DFT results

r2SCAN run on RuV₁₅ (No. 221) finished: cohesive energy of the solid = 4.87 eV atom⁻¹, total DOS at the Fermi energy = 1.41 per eV per atom, bare electronic specific heat coefficient γ = 53.3 mJ/(mol K²), ρ = 6.76 g cm⁻³